First-principles data

Task: estimate the r2SCAN meta-GGA result for ScTiB₃ [Cmcm, orthorhombic].
Answer: mean interband ε2 from 800 to 2500 nm 18

Task: estimate the r2SCAN meta-GGA result for La2CuAu3 [Pmm2].
Answer: width of hyperbolic range 0.00 eV and mean interband ε2 from 800 to 2500 nm 38